Simulation summary

r²SCAN+SOC gives electrons in Sr4Ti3O10 (space group I4/mmm) a Seebeck coefficient (1e+18 cm⁻³ doping, 300 K) of -532 μV/K, a Seebeck coefficient (1e+19 cm⁻³ doping, 300 K) of -334 μV/K, a Seebeck coefficient (1e+20 cm⁻³ doping, 300 K) of -141 μV/K and a Seebeck coefficient (1e+21 cm⁻³ doping, 300 K) of -29 μV/K.

HSE06+SOC predicts that mobile holes (h⁺) in BaMo4O8(PO4)2 (space group I-42m) has a Seebeck coefficient (1e+18 cm⁻³ doping, 300 K) of 674 μV/K, a Seebeck coefficient (1e+19 cm⁻³ doping, 300 K) of 476 μV/K, a Seebeck coefficient (1e+20 cm⁻³ doping, 300 K) of 279 μV/K and a Seebeck coefficient (1e+21 cm⁻³ doping, 300 K) of 101 μV/K.